cubic K2GeF6
functional: GGA-PBEsol
cell volume: 555.9 Å³
number of atoms in the cell: 36
volume per atom: 15.44 Å³

V2Pd in P4/nmm, tetragonal
functional: HSE06
cell volume: 81.94 Å³
number of atoms in the cell: 6

Zn4NiCuGa2 in P4/mmm, tetragonal
functional: PET-OMat-S (machine-learned potential)
cell volume: 116.1 Å³
number of atoms in the cell: 8
volume per atom: 14.51 Å³

V4FeMo3 in Fmmm
functional: HISS
cell volume (Z = 4): 429.9 Å³

Al3V3N8 in R3
functional: PET-OMat-S (machine-learned potential)
cell volume (hexagonal axes, Z = 3): 489.0 Å³

Ba2Ru2ZnSb4 in I4mm, tetragonal
functional: r²SCAN
cell volume: 985.0 Å³
number of formula units Z: 4

monoclinic CoGe
functional: r²SCAN
cell volume (16 atoms): 207.4 Å³

LiTcSn4 in I4/mcm
functional: r2SCAN+rVV10
cell volume: 501.8 Å³
number of formula units Z: 4

Sc2LaBiO6 in Cc, monoclinic
functional: GGA-PBEsol
cell volume: 536.1 Å³
number of atoms in the cell: 40

Na2Sb3F11 in C2/m, monoclinic
functional: r2SCAN+rVV10
cell volume: 530.6 Å³
number of atoms in the cell: 32

Cs3AgMg2Cl8 in P-3m1, trigonal
functional: r2SCAN+rVV10
cell volume (Z = 1): 432.7 Å³

Hf3Pt in Cmcm, orthorhombic
functional: GGA-PBEsol
cell volume: 320.7 Å³
number of formula units Z: 4

ThCoAs in P-3m1, trigonal
functional: r²SCAN
cell volume (6 atoms): 116.4 Å³
volume per atom: 19.40 Å³

ordered InGa0.5Al0.5S3 in C2/c, monoclinic
functional: r2SCAN+rVV10
cell volume (40 atoms): 897.7 Å³
volume per atom: 22.44 Å³

CaIn2Ga2 in P-3m1, trigonal
functional: optB88-vdW
cell volume (Z = 1): 128.5 Å³

Ca2AlBiO6 in I4/m, tetragonal
functional: SevenNet-0 (machine-learned potential)
cell volume (20 atoms): 244.6 Å³
volume per atom: 12.23 Å³

MgCdZnTe3 in P2, monoclinic
functional: r²SCAN
cell volume: 174.4 Å³
number of formula units Z: 1

Y2SeH4 in R-3m, rhombohedral
functional: r2SCAN-L
cell volume (hexagonal axes): 261.7 Å³
number of formula units Z: 3

cinnabar (HgS) in P3_221, trigonal
functional: vdW-DF-C09
cell volume (6 atoms): 130.7 Å³

CdV2O6 in Pbcn, orthorhombic
functional: r²SCAN
cell volume (36 atoms): 398.5 Å³

PdPtNi2 in P2/m, monoclinic
functional: GGA-PBEsol
cell volume (4 atoms): 51.36 Å³

ZrNb2C in Cmmm, orthorhombic
functional: r²SCAN
cell volume (8 atoms): 130.9 Å³
volume per atom: 16.37 Å³

Sr2Pt7AlAs3 in I-4m2, tetragonal
functional: r²SCAN
cell volume: 483.3 Å³
number of atoms in the cell: 26
volume per atom: 18.59 Å³

Cs3GeTeS3 in C2/m, monoclinic
functional: r²SCAN
cell volume (Z = 4): 1347 Å³